| Compound | Space group | experiment | Theory | Remark | Result |
|---|---|---|---|---|---|
| YPaIr | Pnma | - | r²SCAN | - | density 11.86 g/cm³; energy above competing phases 24 meV/atom; cohesive energy 6.57 eV/atom; states at Fermi level 0.97 per eV per atom |
| NaFe(SeO3)2 | Pnma | - | r2SCAN+U | - | density 4.12 g/cm³ |
| Bi2GeTe4 | R-3m, #166 | density = 7.54 g/cm³ (hexagonal, experimental density) | r2SCAN+rVV10 | - | density 7.28 g/cm³; energy above competing phases 23 meV/atom; cohesive energy 2.91 eV/atom |
| glassy Ta20.9Sr13.4O65.7 | - | - | r2SCAN+rVV10 | a learned potential made the glass | density 6.68 g/cm³ |